When cadmium at the nickel position in FeNiPt₂ (space group #123) (substituted fraction x = 1/8) is calculated with r²SCAN, the energy of substitution is 0.5 eV. We ran r2SCAN+rVV10 on Li₄NpTe₈Y₃ (space group #166) and found that its electron effective mass m* is 0.40 m_e. We ran r2SCAN+rVV10 on Bi2Te (space group P-3m1) and found that its ρ_calc is 8.59 g cm⁻³, its energy relative to competing phases is 5 meV per atom, its cohesive energy is 2.66 eV/atom and its electronic density of states at the Fermi level N(EF) is 0.04 per eV per atom. We ran r²SCAN on CaCoSi₂ (space group #11) and found that its volume is 16 A^3/atom. We ran mBEEF on Al₂IrMg₄Pt (space group #187) (under an applied pressure of 4 GPa) and found that its DOS near EF (about ±0.2 eV) is 0.419 states/eV per atom. We ran r2SCAN+rVV10 on AtCu(331) (space group #216) and found that its specific surface energy is 0.2 J/m². When Al₃CuPd₂Zr₃ (space group #189) is calculated with r²SCAN, the abs(CQ) for Pd is 122 MHz, the maximum palladium nuclear quadrupole resonance (NQR) frequency is 36.6 MHz, the Cu-site Vzz is 1.99 ×10²¹ V/m², the (Vxx − Vyy)/Vzz at the Cu site is 0.00, the abs(CQ) for Cu is 10.6 MHz and the maximum copper nuclear quadrupole resonance (NQR) frequency is 5.29 MHz. When Lu₂S₂Te(010) (space group #71) (13.1-Å-thick slab) is calculated with HISS, the calculated smallest direct gap is 3.078 eV. We ran r2SCAN+rVV10 on AmCePo₆ (space group #38) and found that its cerium 5d occupation number per atom is 2.1, its mean energy of the filled cerium 5d states measured from the Fermi level is -2.36 eV, its cerium 4f occupation number per atom is 1.2, its mean energy of the filled cerium 4f states measured from the Fermi level is -0.37 eV, its americium 6d occupation number per atom is 2.0 and its mean energy of the filled americium 6d states measured from the Fermi level is -3.46 eV. We ran r²SCAN on LaMg2InSi (space group I4mm) and found that its C11 is 93.4 GPa, its C12 is 40.2 GPa, its C13 is 42.5 GPa, its C33 is 90.3 GPa, its C44 is 39.7 GPa and its C66 is 45.2 GPa. We ran r²SCAN on CaPd₂SrZn(101) (space group #44) (outermost layer half a plane of Zn, subsurface Sr) and found that its work function Φ is 2.6 eV. We ran EV93 on neutral copper on the molybdenum site (next to 12 Al) in Al₉CuMo₂ (space group #149) (36-site supercell) and found that its DOS near EF (about ±0.4 eV) is 0.409 states/eV per atom.